DFT results

Calculations on Sc6NiGe2 (P-62m) with r²SCAN yield an E_form of -0.61 eV per atom.